{"formula": "Y3SeBr7", "sg": "P3m1", "xc": "r2SCAN+rVV10 shifted to the HSE06 gap", "direct absorption onset at α = 1 μm⁻¹ [eV]": 4.23, "calculated optical absorption onset relative to Eg [eV]": 0.21, "direct absorption onset at α = 10 μm⁻¹ [eV]": 4.37, "direct optical absorption coefficient α at λ = 589 nm [per μm]": 0.00, "ideal PCE at 0.5 μm absorber thickness (direct transitions only) [%]": 0.0}
{"formula": "Fr4RbBr5", "sg": "No. 71", "xc": "r2SCAN+rVV10 shifted to the HSE06 gap", "direct absorption onset at α = 1 μm⁻¹ [eV]": 5.14, "calculated optical absorption onset relative to Eg [eV]": 0.08, "direct absorption onset at α = 10 μm⁻¹ [eV]": 6.00, "direct optical absorption coefficient α at λ = 589 nm [per μm]": 0.00, "ideal PCE at 0.5 μm absorber thickness (direct transitions only) [%]": 0.0}
{"formula": "Rb5PaO5", "sg": "No. 15", "xc": "r2SCAN shifted to the HSE06 gap", "direct absorption onset at α = 1 μm⁻¹ [eV]": 3.68, "calculated optical absorption onset relative to Eg [eV]": 0.62, "direct absorption onset at α = 10 μm⁻¹ [eV]": 5.01, "direct optical absorption coefficient α at λ = 589 nm [per μm]": 0.00, "ideal PCE at 0.5 μm absorber thickness (direct transitions only) [%]": 0.8}
{"formula": "PdC8O2N2H10I2", "sg": "No. 2", "xc": "r2SCAN+rVV10 shifted to the HSE06 gap", "direct absorption onset at α = 1 μm⁻¹ [eV]": 3.68, "calculated optical absorption onset relative to Eg [eV]": 0.24, "direct absorption onset at α = 10 μm⁻¹ [eV]": 3.74, "direct optical absorption coefficient α at λ = 589 nm [per μm]": 0.00, "ideal PCE at 0.5 μm absorber thickness (direct transitions only) [%]": 0.6}
{"formula": "C20H15NO", "sg": "P-1", "xc": "r2SCAN+rVV10 shifted to the HSE06 gap", "direct absorption onset at α = 1 μm⁻¹ [eV]": 2.82, "calculated optical absorption onset relative to Eg [eV]": 0.00, "direct absorption onset at α = 10 μm⁻¹ [eV]": 2.88, "direct optical absorption coefficient α at λ = 589 nm [per μm]": 0.00, "ideal PCE at 0.5 μm absorber thickness (direct transitions only) [%]": 6.5}
{"formula": "CsIn2NpCl6", "sg": "R3", "xc": "r2SCAN+rVV10 shifted to the HSE06 gap", "direct absorption onset at α = 1 μm⁻¹ [eV]": 3.93, "calculated optical absorption onset relative to Eg [eV]": 0.32, "direct absorption onset at α = 10 μm⁻¹ [eV]": 4.95, "direct optical absorption coefficient α at λ = 589 nm [per μm]": 0.00, "ideal PCE at 0.5 μm absorber thickness (direct transitions only) [%]": 0.2}
{"formula": "PrOF", "sg": "R-3m", "xc": "r2SCAN shifted to the HSE06 gap", "remark": "4f levels left out", "direct absorption onset at α = 1 μm⁻¹ [eV]": 5.95, "calculated optical absorption onset relative to Eg [eV]": 0.03, "direct absorption onset at α = 10 μm⁻¹ [eV]": 6.89, "direct optical absorption coefficient α at λ = 589 nm [per μm]": 0.00, "ideal PCE at 0.5 μm absorber thickness (direct transitions only) [%]": 0.0}
{"formula": "C2H5AgN2O5", "sg": "P21/c", "xc": "r2SCAN+rVV10 shifted to the HSE06 gap", "direct absorption onset at α = 1 μm⁻¹ [eV]": 4.52, "calculated optical absorption onset relative to Eg [eV]": 0.39, "direct absorption onset at α = 10 μm⁻¹ [eV]": 5.41, "direct optical absorption coefficient α at λ = 589 nm [per μm]": 0.00, "ideal PCE at 0.5 μm absorber thickness (direct transitions only) [%]": 0.0}
{"formula": "Bi2O(SO4)2", "sg": "No. 2", "xc": "r2SCAN shifted to the HSE06 gap + spin-orbit coupling", "direct absorption onset at α = 1 μm⁻¹ [eV]": 4.41, "calculated optical absorption onset relative to Eg [eV]": 0.08, "direct absorption onset at α = 10 μm⁻¹ [eV]": 4.71, "direct optical absorption coefficient α at λ = 589 nm [per μm]": 0.00, "ideal PCE at 0.5 μm absorber thickness (direct transitions only) [%]": 0.0}
{"formula": "C8H12ClNO2", "sg": "Cc", "xc": "r2SCAN+rVV10 shifted to the HSE06 gap", "direct absorption onset at α = 1 μm⁻¹ [eV]": 4.17, "calculated optical absorption onset relative to Eg [eV]": 0.05, "direct absorption onset at α = 10 μm⁻¹ [eV]": 4.54, "direct optical absorption coefficient α at λ = 589 nm [per μm]": 0.00, "ideal PCE at 0.5 μm absorber thickness (direct transitions only) [%]": 0.0}
{"formula": "K3AsO3S", "sg": "R3c", "xc": "r2SCAN shifted to the HSE06 gap", "direct absorption onset at α = 1 μm⁻¹ [eV]": 5.00, "calculated optical absorption onset relative to Eg [eV]": 0.25, "direct absorption onset at α = 10 μm⁻¹ [eV]": 5.75, "direct optical absorption coefficient α at λ = 589 nm [per μm]": 0.00, "ideal PCE at 0.5 μm absorber thickness (direct transitions only) [%]": 0.0}
{"formula": "C8H15N3O2S", "sg": "No. 2", "xc": "r2SCAN+rVV10 shifted to the HSE06 gap", "direct absorption onset at α = 1 μm⁻¹ [eV]": 4.19, "calculated optical absorption onset relative to Eg [eV]": 0.03, "direct absorption onset at α = 10 μm⁻¹ [eV]": 4.29, "direct optical absorption coefficient α at λ = 589 nm [per μm]": 0.00, "ideal PCE at 0.5 μm absorber thickness (direct transitions only) [%]": 0.0}
{"formula": "clinopyroxene magnesium metagermanate", "sg": "No. 15", "xc": "r2SCAN shifted to the HSE06 gap", "direct absorption onset at α = 1 μm⁻¹ [eV]": 4.82, "calculated optical absorption onset relative to Eg [eV]": 0.23, "direct absorption onset at α = 10 μm⁻¹ [eV]": 5.91, "direct optical absorption coefficient α at λ = 589 nm [per μm]": 0.00, "ideal PCE at 0.5 μm absorber thickness (direct transitions only) [%]": 0.0}
{"formula": "Ba2CaRe2N6", "sg": "No. 12", "xc": "r2SCAN shifted to the HSE06 gap", "direct absorption onset at α = 1 μm⁻¹ [eV]": 3.11, "calculated optical absorption onset relative to Eg [eV]": 0.26, "direct absorption onset at α = 10 μm⁻¹ [eV]": 3.75, "direct optical absorption coefficient α at λ = 589 nm [per μm]": 0.00, "ideal PCE at 0.5 μm absorber thickness (direct transitions only) [%]": 3.1}
{"formula": "InSiO3", "sg": "No. 162", "xc": "r2SCAN shifted to the HSE06 gap", "direct absorption onset at α = 1 μm⁻¹ [eV]": 4.38, "calculated optical absorption onset relative to Eg [eV]": 0.02, "direct absorption onset at α = 10 μm⁻¹ [eV]": 5.26, "direct optical absorption coefficient α at λ = 589 nm [per μm]": 0.00, "ideal PCE at 0.5 μm absorber thickness (direct transitions only) [%]": 0.0}
{"formula": "Rb3Ca2PuO6", "sg": "C2/m", "xc": "r2SCAN shifted to the HSE06 gap", "direct absorption onset at α = 1 μm⁻¹ [eV]": 4.67, "calculated optical absorption onset relative to Eg [eV]": 1.52, "direct absorption onset at α = 10 μm⁻¹ [eV]": 5.27, "direct optical absorption coefficient α at λ = 589 nm [per μm]": 0.00, "ideal PCE at 0.5 μm absorber thickness (direct transitions only) [%]": 0.3}
{"formula": "α-LiNH2", "sg": "I-4", "xc": "r2SCAN shifted to the HSE06 gap", "direct absorption onset at α = 1 μm⁻¹ [eV]": 5.09, "calculated optical absorption onset relative to Eg [eV]": 0.22, "direct absorption onset at α = 10 μm⁻¹ [eV]": 6.22, "direct optical absorption coefficient α at λ = 589 nm [per μm]": 0.00, "ideal PCE at 0.5 μm absorber thickness (direct transitions only) [%]": 0.0}
{"formula": "SrCo2O4", "sg": "Pmmn", "xc": "r2SCAN+U shifted to the HSE06 gap", "direct absorption onset at α = 1 μm⁻¹ [eV]": 4.15, "calculated optical absorption onset relative to Eg [eV]": 0.14, "direct absorption onset at α = 10 μm⁻¹ [eV]": 4.38, "direct optical absorption coefficient α at λ = 589 nm [per μm]": 0.00, "ideal PCE at 0.5 μm absorber thickness (direct transitions only) [%]": 0.0}
{"formula": "RaLa2PdO5", "sg": "No. 127", "xc": "r2SCAN shifted to the HSE06 gap", "direct absorption onset at α = 1 μm⁻¹ [eV]": 4.24, "calculated optical absorption onset relative to Eg [eV]": 0.03, "direct absorption onset at α = 10 μm⁻¹ [eV]": 4.39, "direct optical absorption coefficient α at λ = 589 nm [per μm]": 0.00, "ideal PCE at 0.5 μm absorber thickness (direct transitions only) [%]": 0.0}
{"formula": "RbBe2ScCl8", "sg": "No. 148", "xc": "r2SCAN+rVV10 shifted to the HSE06 gap", "direct absorption onset at α = 1 μm⁻¹ [eV]": 4.45, "calculated optical absorption onset relative to Eg [eV]": 0.04, "direct absorption onset at α = 10 μm⁻¹ [eV]": 5.24, "direct optical absorption coefficient α at λ = 589 nm [per μm]": 0.00, "ideal PCE at 0.5 μm absorber thickness (direct transitions only) [%]": 0.0}
{"formula": "CsLiSnO3", "sg": "P21/m", "xc": "r2SCAN shifted to the HSE06 gap", "direct absorption onset at α = 1 μm⁻¹ [eV]": 4.34, "calculated optical absorption onset relative to Eg [eV]": 0.24, "direct absorption onset at α = 10 μm⁻¹ [eV]": 5.18, "direct optical absorption coefficient α at λ = 589 nm [per μm]": 0.00, "ideal PCE at 0.5 μm absorber thickness (direct transitions only) [%]": 0.0}
{"formula": "YAlGeO5", "sg": "No. 55", "xc": "r2SCAN shifted to the HSE06 gap", "direct absorption onset at α = 1 μm⁻¹ [eV]": 5.99, "calculated optical absorption onset relative to Eg [eV]": 0.04, "direct absorption onset at α = 10 μm⁻¹ [eV]": 6.74, "direct optical absorption coefficient α at λ = 589 nm [per μm]": 0.00, "ideal PCE at 0.5 μm absorber thickness (direct transitions only) [%]": 0.0}
{"formula": "LaFeTeO6", "sg": "No. 163", "xc": "r2SCAN+U shifted to the HSE06 gap", "direct absorption onset at α = 1 μm⁻¹ [eV]": 3.86, "calculated optical absorption onset relative to Eg [eV]": 0.08, "direct absorption onset at α = 10 μm⁻¹ [eV]": 4.80, "direct optical absorption coefficient α at λ = 589 nm [per μm]": 0.00, "ideal PCE at 0.5 μm absorber thickness (direct transitions only) [%]": 0.1}
{"formula": "Na6Cl5F", "sg": "No. 12", "xc": "r2SCAN shifted to the HSE06 gap", "direct absorption onset at α = 1 μm⁻¹ [eV]": 6.39, "calculated optical absorption onset relative to Eg [eV]": 0.05, "direct absorption onset at α = 10 μm⁻¹ [eV]": 7.39, "direct optical absorption coefficient α at λ = 589 nm [per μm]": 0.00, "ideal PCE at 0.5 μm absorber thickness (direct transitions only) [%]": 0.0}